Simulation summary

orthorhombic K2NaLiSSe [Pmm2, #25], (100) in-plane biaxial strain of +0.5%
functional: r2SCAN
longest K bond length in the first coordination shell: 3.494 Å
ε⊥ (normal to the (100) plane): -0.327 %